Simulation summary

r2SCAN gives Sc3Tc (P63/mmc) a cell volume (Z = 2) of 159.6 Å³.
PBEsol gives ScBiAl$_{2}$O$_{6}$ (No. 121) a unit cell volume of 200.0 Å³ and a number of formula units Z of 2.
r2SCAN+rVV10 gives AgCrSe$_{2}$ (No. 160) a cell volume (hexagonal axes, 12 atoms) of 250.0 Å³.
GFN1-xTB (tight binding) predicts that NbWSe4 (Pmma) has a unit cell volume (Z = 2) of 219.2 Å³ and a volume per atom of 18.26 Å³.
MACE-MPA-0 (machine-learned potential) gives Li$_{2}$CdSiS$_{2}$Se$_{2}$ (No. 42) a cell volume V (32 atoms) of 728.8 Å³.
r2SCAN predicts that Ca$_{12}$Ni$_{2}$Sn$_{3}$ (No. 139) has a cell volume V (Z = 2) of 1029 Å³.
PET-MAD-S 1.6 (machine-learned potential) predicts that GaAl$_{2}$As$_{3}$ (No. 156) has a cell volume V (6 atoms) of 137.3 Å³.
HSE06 gives Ru2Te3Se (P21) a cell volume of 248.9 Å³, a number of atoms in the cell of 12 and a volume per atom of 20.74 Å³.
r2SCAN predicts that Mo$_{9}$H (No. 119) has a cell volume V of 287.4 Å³ and a number of formula units Z of 2.
PBEsol gives Y6Zn4AlGa (C2/m) a conventional cell volume (24 atoms) of 529.1 Å³.
PET-OMat-S (machine-learned potential) predicts that VNb$_{2}$ (No. 139) has a volume of the conventional unit cell of 100.5 Å³ and a number of atoms in the cell of 6.
HSE06 gives RhNiZn2 (P4/mmm) a cell volume V (Z = 1) of 50.72 Å³.